| compound | method | volume [Å³ per atom] |
|---|---|---|
| CrB-type yttrium monosilicide | r²SCAN | 22 |